Simulation summary

With DFT-r2SCAN, we obtain for monoclinic KSnPS4 (P21/c) an electron density of states mass of 0.91 m_e, an effective density of conduction states at 300 K of 2.2e+19 per cm³, a distance to the next conduction band of 0.26 eV, a hole mass of 1.8 m_e, a hole density of states mass of 3.0 m_e and an effective density of valence states at 300 K of 1.3e+20 per cm³.
With DFT-r2SCAN, we obtain for Y3Zn3Ge2 (Cmcm) a permittivity at 633 nm (ε1) of 4.5 and a permittivity at 633 nm (ε2) of 18.
With DFT-r2SCAN, we obtain for rhombohedral La2Pd6Ga (R-3m) an electrons per atom (filled shells, Ga 4s) of 1.1, a band centre from the Fermi level (filled shells, Ga 4s) of -7.34 eV, an electrons per atom (filled shells, Ga 4p) of 2.2 and a band centre from the Fermi level (filled shells, Ga 4p) of -3.08 eV.
Calculations on orthorhombic ordered Cs0.75Na0.25Ge (Cmcm) with DFT-r2SCAN yield an electrons per atom (filled shells, Cs 5p) of 5.9, a band centre from the valence band top (filled shells, Cs 5p) of -9.75 eV, an electrons per atom (filled shells, Ge 4s) of 1.6, a band centre from the valence band top (filled shells, Ge 4s) of -6.84 eV, an electrons per atom (filled shells, Ge 4p) of 3.0 and a band centre from the valence band top (filled shells, Ge 4p) of -1.44 eV.
With DFT-r2SCAN, we obtain for Gd3AlO6 (Cmc21) a bulk over shear modulus of 2.26, a longitudinal sound speed of 5.68 km/s, a transverse sound speed of 2.99 km/s, a mean sound speed of 3.35 km/s, a Debye temperature of 417 K and a minimum lattice thermal conductivity of 1.1 W/(m K).
Calculations on cubic Mg3MnS4 (P-43m) with DFT-r2SCAN yield an electrons per atom (filled shells, Mn 3d) of 5.3, a band centre from the valence band top (filled shells, Mn 3d) of -2.07 eV, an electrons per atom (filled shells, S 3p) of 5.4 and a band centre from the valence band top (filled shells, S 3p) of -2.23 eV.
Calculations on monoclinic C6H8N10 (P21/c) with r2SCAN+rVV10 yield a shear modulus of 11.2 GPa, a Young's modulus of 27.9 GPa, a Poisson ratio of 0.25, a density of 1.62 g/cm³, a hydrostatic bulk modulus of 8.1 GPa and a universal anisotropy index of 11.
Calculations on the (11-20) surface of InAlPSb (P3m1) (10.6 Å film) with mBEEF yield a surface ionization energy of 5.11 eV.
Calculations on orthorhombic UTeS(101) surface (Pnma) (top layer Te, then U) with DFT-r2SCAN yield a moment within spheres of topmost atoms (U) of 1.89 μB.
With DFT-r2SCAN, we obtain for orthorhombic Mg5Ag6Al (Immm) a mean Bader charge (Mg) of 1.56 e, a mean Bader charge (Ag) of -1.46 e and a mean Bader charge (Al) of 0.95 e.
Calculations on rhombohedral ordered HgTe0.8Se0.2 (R3m) with r2SCAN+rVV10 yield a bulk over shear modulus of 3.49, a longitudinal sound speed of 2.80 km/s, a transverse sound speed of 1.27 km/s, a mean sound speed of 1.44 km/s, a Debye temperature of 133 K and a minimum lattice thermal conductivity of 0.29 W/(m K).
Calculations on monoclinic Na2CS3 (C2/c) with r2SCAN + spin-orbit coupling yield a undoped Seebeck coefficient (900 K) of -203 μV/K.
With Eliashberg theory (on r2SCAN's linear response, with PBEsol's spin-orbit correction), we obtain for tetragonal Pd5TlSb (P4/mmm) a Sommerfeld coefficient γ in r2SCAN, with any correction for spin-orbit coupling of 3.31 mJ/(mol K²), a superconducting temperature by anisotropic Eliashberg theory in r2SCAN, with any correction for spin-orbit coupling of 0.0 K, an electron-phonon coupling λ of 0.15, a superconducting temperature by isotropic Eliashberg theory in r2SCAN, with any correction for spin-orbit coupling of 0.0 K, a product of λ and the phonons' mean square energy in r2SCAN, with any correction for spin-orbit coupling of 24 meV² and a logarithmic mean energy of the phonons that couple of 10.1 meV.
Calculations on monoclinic TiWO5(010) surface (Cm) (film thickness 5.7 Å) with DFT-PBEsol yield a surface energy of 0.68 J/m².
Calculations on hole-type charge carriers in brannerite-type CdV2O6 with HSE06 + spin-orbit coupling yield a Seebeck coefficient at 600 K (doping 1e+18 per cm³) of 709 μV/K, a Seebeck coefficient at 600 K (doping 1e+19 per cm³) of 511 μV/K, a Seebeck coefficient at 600 K (doping 1e+20 per cm³) of 316 μV/K and a Seebeck coefficient at 600 K (doping 1e+21 per cm³) of 145 μV/K.
With DFT-r2SCAN, we obtain for YRh2Si2 (I4/mmm) a mean Bader basin volume (Y) of 14.6 Å³, a mean Bader basin volume (Rh) of 19.0 Å³ and a mean Bader basin volume (Si) of 14.3 Å³.
Calculations on monoclinic Zr10C9 (C2/c) with DFT-r2SCAN yield a plasma frequency of 2.38 eV, a rms Fermi velocity of 3.67 ×10⁵ m/s, a resistivity times mean free path of 35.6 ×10⁻¹⁶ Ω m², a lowest plasma frequency of 2.06 eV, a highest plasma frequency of 2.76 eV and a resistivity times mean free path along best axis of 27.5 ×10⁻¹⁶ Ω m².
Calculations on orthorhombic Sm3NiSi2 (Pnma) with DFT-PBEsol yield a bulk modulus of 76 GPa.
Calculations on conduction-band electrons in monoclinic Ba2SnS4 (P21/c) with r2SCAN + spin-orbit coupling yield a Seebeck coefficient at 600 K (doping 1e+18 per cm³) of -510 μV/K, a Seebeck coefficient at 600 K (doping 1e+19 per cm³) of -315 μV/K, a Seebeck coefficient at 600 K (doping 1e+20 per cm³) of -144 μV/K and a Seebeck coefficient at 600 K (doping 1e+21 per cm³) of -52 μV/K.
With DFT-r2SCAN, we obtain for Cs2PdF6 (Fm-3m) a field gradient Vzz (Cs) of 0.00 ×10²¹ V/m², a field gradient Vzz (Pd) of 0.00 ×10²¹ V/m², a field gradient Vzz (F) of 21.2 ×10²¹ V/m² and a field gradient's asymmetry (F) of 0.00.
With DFT-r2SCAN, we obtain for tetragonal MoMn2Ni9 (P4/mmm) (remark: metallic, and in good metals electrons carry most of the heat) a bulk over shear modulus of 1.98, a longitudinal sound speed of 6.20 km/s, a transverse sound speed of 3.40 km/s, a mean sound speed of 3.79 km/s, a Debye temperature of 503 K and a minimum lattice thermal conductivity of 1.4 W/(m K).
Calculations on C-type VP3O9 (Cc) with r2SCAN+U yield an elastic constant (C11) of 131 GPa, an elastic constant (C12) of 35.1 GPa, an elastic constant (C13) of 19.0 GPa, an elastic constant (C22) of 119 GPa, an elastic constant (C23) of 31.6 GPa and an elastic constant (C33) of 94.2 GPa.
With DFT-r2SCAN, we obtain for orthorhombic LaAu4Al (Cmmm) a states at the Fermi level per eV per atom of its element (La 5d) of 0.80, a states at the Fermi level per eV per atom of its element (La 4f) of 0.10, a states at the Fermi level per eV per atom of its element (Au 5d) of 0.091 and a states at the Fermi level per eV per atom of its element (Al 3p) of 0.48.
Calculations on orthorhombic Na2AgAs (Cmcm) with DSH yield a calculated band gap of 1.38 eV.
Calculations on tetragonal RbMg4P2As (P4/mmm) with DFT (LDA) yield a lowest optical phonon at the zone centre (negative if imaginary) of 38.75 cm⁻¹.
With r2SCAN+rVV10, we obtain for triclinic C30H24N4 (P-1) a volume of 9.4 Å³ per atom.
With DFT-r2SCAN, we obtain for cubic CaLa3Co (Pm-3m) a permittivity at 633 nm (ε1) of -0.22 and a permittivity at 633 nm (ε2) of 16.
With DFT-r2SCAN, we obtain for hexagonal Zr3IrPtAuZn3 (P-6) a resistivity times mean free path along worst axis of 31.0 ×10⁻¹⁶ Ω m².
With r2SCAN+rVV10, we obtain for hydrazine borane (BN2H7) an electron density of states mass of 0.77 m_e, an effective density of conduction states at 300 K of 1.7e+19 per cm³, a distance to the next conduction band of 0.32 eV, a hole mass of 6.4 m_e, a hole density of states mass of 7.5 m_e and an effective density of valence states at 300 K of 5.2e+20 per cm³.
Calculations on triclinic NaAlSnTe3Se (P1) with DFT-r2SCAN yield a formation energy of -0.63 eV per atom.
With DFT-r2SCAN, we obtain for PbScPuO6 (P-31c) a net magnetic moment of 0.00 μB per atom.
Calculations on hexagonal Ba3V2S7 (P63) with r2SCAN+rVV10 and PBEsol+U yield an elastic constant (C11) of 58.7 GPa, an elastic constant (C12) of 34.8 GPa, an elastic constant (C13) of 25.7 GPa, an elastic constant (C33) of 71.1 GPa and an elastic constant (C44) of 19.5 GPa.